Calculated properties

crystal  space group  case  functional  electronic DOS in a window of about ±0.4 eV centered on the Fermi energy [states/eV per atom]
Ta3Nb3Pt2  R32  m/n superlattice, m = 1, n = 1  DFT-LDA  1.039